First-principles data

## Al2 La1 [Imma]
r²SCAN results
unscreened plasma frequency: 2.79 eV
√⟨v_F²⟩: 3.17 ×10⁵ m/s
λ × ρ0: 22.8 ×10⁻¹⁶ Ω m²
ħω_p,min: 2.59 eV
highest plasma frequency ωp in any direction: 3.00 eV
ρλ product along the best axis: 22.0 ×10⁻¹⁶ Ω m²

## Ni2 Ti3 Zr2 [C2/m]
r²SCAN results
unscreened plasma frequency: 2.33 eV
√⟨v_F²⟩: 2.04 ×10⁵ m/s
λ × ρ0: 20.0 ×10⁻¹⁶ Ω m²
ħω_p,min: 2.06 eV
highest plasma frequency ωp in any direction: 2.55 eV
ρλ product along the best axis: 17.5 ×10⁻¹⁶ Ω m²

## Fe5 Pd2 Rh2 [C2/m]
r²SCAN results
unscreened plasma frequency: 5.49 eV
√⟨v_F²⟩: 4.65 ×10⁵ m/s
λ × ρ0: 9.87 ×10⁻¹⁶ Ω m²
ħω_p,min: 5.11 eV
highest plasma frequency ωp in any direction: 6.08 eV
ρλ product along the best axis: 7.48 ×10⁻¹⁶ Ω m²

## C2 Si1 Zr3 [P6_3/mmc]
r²SCAN results
unscreened plasma frequency: 4.62 eV
√⟨v_F²⟩: 6.77 ×10⁵ m/s
λ × ρ0: 16.4 ×10⁻¹⁶ Ω m²
ħω_p,min: 4.43 eV
highest plasma frequency ωp in any direction: 4.72 eV
ρλ product along the best axis: 15.9 ×10⁻¹⁶ Ω m²

## Cu3 Pd1 Zn1 [C2/m]
r²SCAN results
unscreened plasma frequency: 7.35 eV
√⟨v_F²⟩: 9.30 ×10⁵ m/s
λ × ρ0: 8.64 ×10⁻¹⁶ Ω m²
ħω_p,min: 6.71 eV
highest plasma frequency ωp in any direction: 7.66 eV
ρλ product along the best axis: 8.05 ×10⁻¹⁶ Ω m²

## As2 Ca1 Rh1 [Pnma]
r²SCAN results
unscreened plasma frequency: 3.01 eV
√⟨v_F²⟩: 4.00 ×10⁵ m/s
λ × ρ0: 24.2 ×10⁻¹⁶ Ω m²
ħω_p,min: 1.24 eV
highest plasma frequency ωp in any direction: 3.70 eV
ρλ product along the best axis: 15.7 ×10⁻¹⁶ Ω m²

## As2 Eu1 Pa1 [R-3m]
r2SCAN+rVV10 results
unscreened plasma frequency: 1.28 eV
√⟨v_F²⟩: 1.36 ×10⁵ m/s
λ × ρ0: 44.8 ×10⁻¹⁶ Ω m²
ħω_p,min: 1.05 eV
highest plasma frequency ωp in any direction: 1.38 eV
ρλ product along the best axis: 38.9 ×10⁻¹⁶ Ω m²

## Cu3 La2 Si3 [Amm2]
r²SCAN results
unscreened plasma frequency: 3.33 eV
√⟨v_F²⟩: 4.89 ×10⁵ m/s
λ × ρ0: 25.0 ×10⁻¹⁶ Ω m²
ħω_p,min: 2.87 eV
highest plasma frequency ωp in any direction: 3.77 eV
ρλ product along the best axis: 20.7 ×10⁻¹⁶ Ω m²

## HfPt2Ag [P4/mmm]
r²SCAN results
unscreened plasma frequency: 5.09 eV
√⟨v_F²⟩: 8.19 ×10⁵ m/s
λ × ρ0: 15.8 ×10⁻¹⁶ Ω m²
ħω_p,min: 3.76 eV
highest plasma frequency ωp in any direction: 5.64 eV
ρλ product along the best axis: 12.8 ×10⁻¹⁶ Ω m²

## BaSrZn5 [Pnma]
r²SCAN results
unscreened plasma frequency: 2.73 eV
√⟨v_F²⟩: 4.05 ×10⁵ m/s
λ × ρ0: 29.6 ×10⁻¹⁶ Ω m²
ħω_p,min: 1.90 eV
highest plasma frequency ωp in any direction: 3.08 eV
ρλ product along the best axis: 23.5 ×10⁻¹⁶ Ω m²

## Ca4Pd [I41/amd]
r²SCAN results
unscreened plasma frequency: 2.79 eV
√⟨v_F²⟩: 4.20 ×10⁵ m/s
λ × ρ0: 28.1 ×10⁻¹⁶ Ω m²
ħω_p,min: 2.76 eV
highest plasma frequency ωp in any direction: 2.87 eV
ρλ product along the best axis: 26.1 ×10⁻¹⁶ Ω m²

## V6NiIr5 [P2/m]
r²SCAN results
unscreened plasma frequency: 3.66 eV
√⟨v_F²⟩: 3.03 ×10⁵ m/s
λ × ρ0: 12.6 ×10⁻¹⁶ Ω m²
ħω_p,min: 3.02 eV
highest plasma frequency ωp in any direction: 4.13 eV
ρλ product along the best axis: 10.4 ×10⁻¹⁶ Ω m²

## MgInGa2 [Cmcm]
r²SCAN results
unscreened plasma frequency: 7.42 eV
√⟨v_F²⟩: 11.0 ×10⁵ m/s
λ × ρ0: 10.6 ×10⁻¹⁶ Ω m²
ħω_p,min: 5.14 eV
highest plasma frequency ωp in any direction: 8.73 eV
ρλ product along the best axis: 7.48 ×10⁻¹⁶ Ω m²

## FeCoB2 [Pmc21]
r²SCAN results
unscreened plasma frequency: 1.73 eV
√⟨v_F²⟩: 1.72 ×10⁵ m/s
λ × ρ0: 29.8 ×10⁻¹⁶ Ω m²
ħω_p,min: 1.00 eV
highest plasma frequency ωp in any direction: 2.14 eV
ρλ product along the best axis: 19.4 ×10⁻¹⁶ Ω m²

## Co1 Ga1 Hf1 Ru1 [F-43m]
r²SCAN results
unscreened plasma frequency: 1.31 eV
√⟨v_F²⟩: 3.34 ×10⁵ m/s
λ × ρ0: 109 ×10⁻¹⁶ Ω m²

## C1 Hf2 [R-3m]
r²SCAN results
unscreened plasma frequency: 4.19 eV
√⟨v_F²⟩: 3.95 ×10⁵ m/s
λ × ρ0: 12.6 ×10⁻¹⁶ Ω m²
ħω_p,min: 3.64 eV
highest plasma frequency ωp in any direction: 4.44 eV
ρλ product along the best axis: 11.6 ×10⁻¹⁶ Ω m²

## Ga1 Zn5 [P-62m]
r²SCAN results
unscreened plasma frequency: 8.11 eV
√⟨v_F²⟩: 12.9 ×10⁵ m/s
λ × ρ0: 10.3 ×10⁻¹⁶ Ω m²
ħω_p,min: 7.21 eV
highest plasma frequency ωp in any direction: 9.67 eV
ρλ product along the best axis: 8.02 ×10⁻¹⁶ Ω m²

## As2 Cu2 O4 Te2 Y1 [C2/m]
r²SCAN results
unscreened plasma frequency: 2.10 eV
√⟨v_F²⟩: 4.03 ×10⁵ m/s
λ × ρ0: 46.3 ×10⁻¹⁶ Ω m²
ħω_p,min: 0.14 eV
highest plasma frequency ωp in any direction: 2.74 eV
ρλ product along the best axis: 26.1 ×10⁻¹⁶ Ω m²

## Yb2Co12P7 [P-6]
r²SCAN results
unscreened plasma frequency: 1.34 eV
√⟨v_F²⟩: 1.39 ×10⁵ m/s
λ × ρ0: 44.2 ×10⁻¹⁶ Ω m²
ħω_p,min: 0.99 eV
highest plasma frequency ωp in any direction: 1.85 eV
ρλ product along the best axis: 24.7 ×10⁻¹⁶ Ω m²

## Bi2 O6 Sc1 [P321]
r²SCAN results
unscreened plasma frequency: 1.88 eV
√⟨v_F²⟩: 2.97 ×10⁵ m/s
λ × ρ0: 46.4 ×10⁻¹⁶ Ω m²
ħω_p,min: 1.55 eV
highest plasma frequency ωp in any direction: 2.40 eV
ρλ product along the best axis: 29.6 ×10⁻¹⁶ Ω m²

## Ir1 Nb2 Si2 [C2/m]
r²SCAN results
unscreened plasma frequency: 2.45 eV
√⟨v_F²⟩: 3.18 ×10⁵ m/s
λ × ρ0: 28.7 ×10⁻¹⁶ Ω m²
ħω_p,min: 2.24 eV
highest plasma frequency ωp in any direction: 2.64 eV
ρλ product along the best axis: 24.7 ×10⁻¹⁶ Ω m²

## Mn1 Pd6 Zn5 [Cmmm]
r²SCAN results
unscreened plasma frequency: 5.06 eV
√⟨v_F²⟩: 8.29 ×10⁵ m/s
λ × ρ0: 16.8 ×10⁻¹⁶ Ω m²
ħω_p,min: 3.30 eV
highest plasma frequency ωp in any direction: 6.42 eV
ρλ product along the best axis: 11.0 ×10⁻¹⁶ Ω m²

## Au4Sn2BiSb [I4/mmm]
r²SCAN results
unscreened plasma frequency: 8.66 eV
√⟨v_F²⟩: 12.3 ×10⁵ m/s
λ × ρ0: 8.49 ×10⁻¹⁶ Ω m²
ħω_p,min: 7.90 eV
highest plasma frequency ωp in any direction: 9.01 eV
ρλ product along the best axis: 7.94 ×10⁻¹⁶ Ω m²

## Ga1 Sn1 Sr1 [P3m1]
r²SCAN results
unscreened plasma frequency: 3.63 eV
√⟨v_F²⟩: 6.29 ×10⁵ m/s
λ × ρ0: 24.2 ×10⁻¹⁶ Ω m²
ħω_p,min: 3.55 eV
highest plasma frequency ωp in any direction: 3.78 eV
ρλ product along the best axis: 21.7 ×10⁻¹⁶ Ω m²

## L10 PdPt
r²SCAN results
unscreened plasma frequency: 7.42 eV
√⟨v_F²⟩: 4.43 ×10⁵ m/s
λ × ρ0: 4.76 ×10⁻¹⁶ Ω m²
ħω_p,min: 7.21 eV
highest plasma frequency ωp in any direction: 7.53 eV
ρλ product along the best axis: 4.68 ×10⁻¹⁶ Ω m²

## CaCu4Si2 [I4/mcm]
r²SCAN results
unscreened plasma frequency: 5.20 eV
√⟨v_F²⟩: 7.62 ×10⁵ m/s
λ × ρ0: 14.7 ×10⁻¹⁶ Ω m²
ħω_p,min: 5.00 eV
highest plasma frequency ωp in any direction: 5.56 eV
ρλ product along the best axis: 12.6 ×10⁻¹⁶ Ω m²

## B1 Pt2 Sr1 [P6_222]
r²SCAN results
unscreened plasma frequency: 3.01 eV
√⟨v_F²⟩: 3.44 ×10⁵ m/s
λ × ρ0: 20.7 ×10⁻¹⁶ Ω m²
ħω_p,min: 2.26 eV
highest plasma frequency ωp in any direction: 4.12 eV
ρλ product along the best axis: 12.1 ×10⁻¹⁶ Ω m²

## Sc6CSe5 [C2/m]
r²SCAN results
unscreened plasma frequency: 3.01 eV
√⟨v_F²⟩: 3.45 ×10⁵ m/s
λ × ρ0: 19.5 ×10⁻¹⁶ Ω m²
ħω_p,min: 2.96 eV
highest plasma frequency ωp in any direction: 3.10 eV
ρλ product along the best axis: 18.5 ×10⁻¹⁶ Ω m²

## eta-carbide W3Co3C
r²SCAN results
unscreened plasma frequency: 1.80 eV
√⟨v_F²⟩: 1.38 ×10⁵ m/s
λ × ρ0: 23.4 ×10⁻¹⁶ Ω m²
spin polarization of the current: 3 %

## Cu2 Mg3 Y1 [P6_3/mmc]
r²SCAN results
unscreened plasma frequency: 4.24 eV
√⟨v_F²⟩: 4.42 ×10⁵ m/s
λ × ρ0: 13.4 ×10⁻¹⁶ Ω m²
ħω_p,min: 4.13 eV
highest plasma frequency ωp in any direction: 4.29 eV
ρλ product along the best axis: 13.0 ×10⁻¹⁶ Ω m²

## Mg2 Mn1 Pd8 [C2/m]
r²SCAN results
unscreened plasma frequency: 3.23 eV
√⟨v_F²⟩: 3.57 ×10⁵ m/s
λ × ρ0: 20.8 ×10⁻¹⁶ Ω m²
ħω_p,min: 2.97 eV
highest plasma frequency ωp in any direction: 3.56 eV
ρλ product along the best axis: 17.5 ×10⁻¹⁶ Ω m²

## As2 Bi3 Sc6 Te1 [C2/m]
r²SCAN results
unscreened plasma frequency: 2.83 eV
√⟨v_F²⟩: 5.22 ×10⁵ m/s
λ × ρ0: 33.0 ×10⁻¹⁶ Ω m²
ħω_p,min: 2.59 eV
highest plasma frequency ωp in any direction: 3.00 eV
ρλ product along the best axis: 29.5 ×10⁻¹⁶ Ω m²